Computed values

* LuOAt (space group C2/m): r2SCAN+D4 lowest optical vibration at Γ 16 cm⁻¹, highest vibration at Γ, with the longitudinal shift 552 cm⁻¹